Computed values

- chalcopyrite-type CuPN$_2$: vdW-DF2 volume of the unit cell (Z = 4) 165.3 Å³
- Ba$_2$Rh intermetallic [P4$_2$/mnm]: MACE-MPA-0 (machine-learned potential) volume of the unit cell 255.1 Å³, number of formula units Z 2
- lithium silver telluride (LiAgTe) [P4/nmm]: r2SCAN+rVV10 volume of the unit cell (Z = 2) 139.5 Å³
- NbRu2Cu [P4/mmm]: PET-OMat-S (machine-learned potential) volume of the unit cell (Z = 1) 57.38 Å³
- C14 TiCr2 [P63/mmc]: HSE volume of the unit cell 198.5 Å³, number of formula units Z 4
- BiFeO$_3$ (bismuth ferrite) [R3m]: PET-OMat-S (machine-learned potential) volume of the unit cell (hexagonal axes, Z = 3) 202.5 Å³
- layered Li$_2$MnO$_3$ [C2/m]: PBE+U volume of the unit cell (24 atoms) 205.9 Å³
- Cu [Fm-3m]: AM05 volume of the unit cell 44.76 Å³, number of atoms in the cell 4
- LaRu$_2$AsP [I4mm]: GGA-PBEsol volume of the unit cell (10 atoms) 176.5 Å³
- chalcopyrite-type BeSiP$_2$: HSE volume of the unit cell 265.3 Å³, number of formula units Z 4
- copper zinc oxide (Cu$_2$ZnO$_4$) [I4$_1$/a]: r²SCAN volume of the unit cell (Z = 4) 285.4 Å³
- lithium zinc germanide (Li$_2$ZnGe) [P6$_3$/mmc]: GGA-PBE volume of the unit cell (8 atoms) 132.3 Å³, volume per atom 16.54 Å³
- HfGeO$_4$ (hafnium germanate) [I4$_1$/amd]: r2SCAN+D3(BJ) volume of the unit cell (Z = 4) 276.8 Å³, volume per atom 11.54 Å³
- CaCuPd3Zn2 [Fmm2]: GGA-PBEsol volume of the unit cell 438.0 Å³, number of formula units Z 4
- ordered Cd$_{0.25}$Hg$_{0.5}$Zn$_{0.25}$S [Cm]: r²SCAN volume of the unit cell (16 atoms) 385.3 Å³
- MnSn$_8$Ge$_7$F$_{48}$ [Fmmm]: r2SCAN0 volume of the unit cell (Z = 4) 4539 Å³